At the PBEsol+DMFT level, ScV2B6 [P63/mmc] shows a linear specific heat coefficient γ of 6.408 mJ/(mol K²).